Calculated properties

PET-OMAD-S+D3(BJ) (machine-learned potential) run on C8H18N4O6 (P2_1/c, No. 14) finished: unit cell volume (72 atoms) = 578.8 Å³, volume per atom = 8.039 Å³
r2SCAN meta-GGA run on SrMg5N2Sb2 (I4/mmm, No. 139) finished: conventional cell volume = 366.7 Å³, number of formula units Z = 2, volume per atom = 18.33 Å³
PET-OMat-S (machine-learned potential) run on Zn3Al3AsP2S3 (Cm, No. 8) finished: cell volume = 503.4 Å³, number of formula units Z = 2
r2SCAN meta-GGA run on V3MoW (Cmcm) finished: volume of the unit cell = 283.0 Å³, number of atoms in the cell = 20
HSE06+D3 run on Li2H6PtO6 (P-3, No. 147) finished: conventional cell volume (15 atoms) = 109.0 Å³, volume per atom = 7.268 Å³
r2SCAN+rVV10 run on CeBi3Se6 (P21/m) finished: unit cell volume = 551.8 Å³, number of atoms in the cell = 20, volume per atom = 27.59 Å³
r2SCAN meta-GGA run on CrCl3 (R-3c, No. 167) finished: unit cell volume (hexagonal axes, Z = 6) = 493.6 Å³
DFT (PBE) run on CoPdGeSi (Pmm2) finished: cell volume V = 54.82 Å³, number of atoms in the cell = 4
AM05 run on CaMgPI (R3m) finished: volume of the unit cell (hexagonal axes) = 316.5 Å³, number of formula units Z = 3, volume per atom = 26.38 Å³
DFT (PBEsol) run on Y2Al3Si2 (C2/m, No. 12) finished: unit-cell volume = 261.2 Å³, number of atoms in the cell = 14, volume per atom = 18.66 Å³
DFT (PBEsol) run on Al6N2P3As (P3m1) finished: unit cell volume (12 atoms) = 206.0 Å³
r2SCAN meta-GGA run on RbSrCd4 (Imm2, No. 44) finished: unit cell volume (Z = 2) = 372.7 Å³
HSE06 hybrid DFT run on ScZn3GaSe6 (R3m, No. 160) finished: unit cell volume (hexagonal axes, 33 atoms) = 785.7 Å³, volume per atom = 23.81 Å³
rVV10 run on Zr2PSe2 (C2/m, No. 12) finished: unit cell volume (Z = 2) = 228.6 Å³
r2SCAN meta-GGA run on NbCo2IrH (P4_2/mmc, No. 131) finished: cell volume V (Z = 2) = 107.6 Å³
DFT (PBEsol) run on Ti3MoCN3 (Pmm2, No. 25) finished: cell volume = 76.42 Å³, number of atoms in the cell = 8